Simulation summary

Crystal, Symmetry, Theory, Remark, Result
orthorhombic La2CoIr3B4C2, "C222, orthorhombic", DFT-PBEsol, -, cell volume V (24 atoms) 300.4 Å³; volume per atom 12.52 Å³
orthorhombic YIrGa2, "Cmcm, orthorhombic", DFT-PBE, -, cell volume 297.8 Å³; number of formula units Z 4
tetragonal Sn4PbSe5, "I4/m, tetragonal", DFT-PBEsol, -, cell volume V (Z = 2) 536.3 Å³; volume per atom 26.81 Å³
trigonal Sc2AlN3, "P-3m1, trigonal", optB86b-vdW, -, cell volume V (Z = 1) 62.14 Å³
cubic GeSi7, "P-43m, cubic", GFN1-xTB (tight binding), -, cell volume V 178.4 Å³; number of formula units Z 1
orthorhombic NdIrIn2, "Cmcm, orthorhombic", DFT-r2SCAN, -, volume of the conventional unit cell (16 atoms) 364.3 Å³; volume per atom 22.77 Å³
hexagonal Y2Au3Zn6, "P-62m, hexagonal", DFT-r2SCAN, -, volume of the conventional unit cell 205.9 Å³; number of formula units Z 1; volume per atom 18.72 Å³
monoclinic Rb2MnHf2Se6, "C2/m, monoclinic", r2SCAN+rVV10, -, volume of the conventional unit cell 627.2 Å³; number of atoms in the cell 22
fcc lanthanum, "Fm-3m, cubic", PET-OMat-S (machine-learned potential), -, unit cell volume (4 atoms) 146.6 Å³; volume per atom 36.65 Å³
trigonal CaScAg2Pb2, "P-3m1, trigonal", DFT-HSE06, -, cell volume (Z = 1) 148.2 Å³
tetragonal ZrAl, "P4/mmm, tetragonal", EAM (force field), -, cell volume (Z = 1) 41.83 Å³
Ba3GaN3, P63/m, DFT-r2SCAN, -, cell volume V (Z = 2) 320.6 Å³
tetragonal Sc2MgAg2Au2In, "P-4m2, tetragonal", DFT-r2SCAN, -, volume of the unit cell (Z = 1) 150.3 Å³
hexagonal InAlTe3, "P6_3/mmc, hexagonal", DFT-PBE, -, cell volume V 324.6 Å³; number of formula units Z 2; volume per atom 32.46 Å³
NaBiZr2O6, C2/m, DFT-HSE06, -, cell volume V 335.4 Å³; number of formula units Z 2
cubic cerium trialuminide (CeAl3), "Pm-3m, cubic", PET-OMat-S (machine-learned potential), -, unit cell volume 81.98 Å³; number of atoms in the cell 4
monoclinic KTl2InF4, "Pm, monoclinic", rev-vdW-DF2, doubtful: it relaxed to a cell whose proportions differ from the given one's by over 8%, volume of the conventional unit cell 170.1 Å³; number of formula units Z 1; volume per atom 21.26 Å³
trigonal LiZr2N3, "P-3m1, trigonal", DFT-r2SCAN, -, unit-cell volume 71.22 Å³; number of atoms in the cell 6
trigonal zirconium diselenide (ZrSe2), "P-3m1, trigonal", r2SCAN+rVV10, -, cell volume (3 atoms) 77.09 Å³
Ti2Ag, I4/mmm, vdW-DF3-opt2, -, unit cell volume (6 atoms) 101.1 Å³
HfRhGe, P-62m, DFT-r2SCAN, -, unit cell volume (Z = 3) 146.7 Å³
Ba2TiPbO6, Amm2, DFT-r2SCAN, -, volume of the unit cell (20 atoms) 291.9 Å³
Si9C, Imm2, Tersoff (force field), -, cell volume V (20 atoms) 352.5 Å³
orthorhombic Ba6Mg20In3, "Imm2, orthorhombic", DFT-r2SCAN, -, volume of the conventional unit cell 1713 Å³; number of formula units Z 2
tetragonal Ru2PtNiAl4, "P4mm, tetragonal", MACE-MPA-0 (machine-learned potential), -, unit cell volume (Z = 1) 107.5 Å³
orthorhombic cobalt monoboride (CoB), "Pnma, orthorhombic", r2SCAN+rVV10, -, unit-cell volume (8 atoms) 60.12 Å³
C9H14O5, P21, r2SCAN+rVV10, -, volume of the unit cell (Z = 2) 464.2 Å³
TiS2, I-42d, DFT-PBEsol, -, volume of the conventional unit cell 289.0 Å³; number of atoms in the cell 12; volume per atom 24.08 Å³
monoclinic Ir2SiGe3, "Pm, monoclinic", DFT-PBEsol, -, unit-cell volume 99.20 Å³; number of formula units Z 1
rhombohedral MnCoPt4Al2, "R-3m, rhombohedral", PET-OMat-S (machine-learned potential), -, cell volume V (hexagonal axes) 346.9 Å³; number of formula units Z 3
rhombohedral CuZrGeTe3, "R3m, rhombohedral", r2SCAN+rVV10, -, "conventional cell volume (hexagonal axes, Z = 3) 470.2 Å³"
tetragonal BaCrBeP2, "I-4m2, tetragonal", DFT-r2SCAN, -, unit-cell volume 197.0 Å³; number of formula units Z 2